Crystal & Symmetry & Functional & ΔH_f [eV per atom] \\
\hline
Co3Ni8 & C2/m & r2SCAN meta-GGA & 0.0 \\